Computed values

DFT-r2SCAN gives tetragonal Mg2CdZnO4 (P-4m2) a conventional cell volume of 102.8 Å³, a number of atoms in the cell of 8 and a volume per atom of 12.85 Å³.